Computed values

[DFT (r2SCAN)] BaSr15Ca4 (space group No. 123): cohesion energy = 1.85 eV atom⁻¹, mass density = 2.45 g/cm^3
[DFT (r2SCAN)] Ce3ONS2 (space group No. 12): cohesion energy = 6.22 eV atom⁻¹, mass density = 5.59 g/cm^3
[DFT (r2SCAN)] AgMnNpS4 (space group No. 74): cohesion energy = 4.32 eV atom⁻¹, mass density = 5.70 g/cm^3
[DFT (r2SCAN)] Ba8Rh2Pd (space group No. 12): cohesion energy = 3.09 eV atom⁻¹, mass density = 4.55 g/cm^3
[DFT (r2SCAN)] CsNp3O9 (space group P6/mmm): cohesion energy = 6.03 eV atom⁻¹, mass density = 7.20 g/cm^3, formation energy with SOC = -3.059 eV atom⁻¹
[r2SCAN+rVV10] NpI2Br (space group No. 12): cohesion energy = 3.84 eV atom⁻¹, mass density = 5.65 g/cm^3, formation energy with SOC = -1.452 eV atom⁻¹
[DFT (r2SCAN)] Ca3Al (space group No. 62): cohesion energy = 2.60 eV atom⁻¹, mass density = 1.75 g/cm^3 [expt.: Ca3Al (amorphous): density 1.8 g/cm³]
[DFT (r2SCAN)] KIF2 (space group No. 166): cohesion energy = 2.94 eV atom⁻¹, mass density = 3.28 g/cm^3, formation energy with SOC = -1.982 eV atom⁻¹